Computed values

## YSc2In2N5 (space group C2/c)
HSE06 results
calculated band-gap energy: 2.65 eV